Simulation summary

Formula	Symmetry	Method	ΔE<sub>f</sub> [eV per atom]
CrCsTe<sub>2</sub>	#160	SCAN	-0.73
ZnPb<sub>2</sub>SeTe<sub>2</sub>	#119	LAK	-0.44
MgKSb	#129	HSEsol	-0.70
Pt<sub>3</sub>Co<sub>3</sub>Ru<sub>3</sub>V<sub>2</sub>Ta	#2	GGA-PBEsol	-0.35